Within GGA-PBEsol, BeTe in F-43m (+1.5% biaxial strain in the (001) plane) is found to have a mean atomic volume of 22.5 Å3/atom.
Within GGA-PBE, Be5O2N2 in P63/mmc is found to have a density of 2.77 g/cm^3, an E_hull (compound itself excluded from the hull) of 51 meV per atom and a cohesive energy E_c of 5.69 eV atom⁻¹.
The (111) facet of TiAu2Cd in Fm-3m, no. 225 (another cut of the same face) was studied in GGA-PBEsol, where its specific surface energy equals 1.40 J/m^2.
AgSbSe2 in P-3m1, no. 164 was studied in HSEsol, where its formation energy equals -0.19 eV atom⁻¹. As measured, AgSbSe2 (Fm-3m) has a formation enthalpy of -91 kJ/mol (298 K, EMF).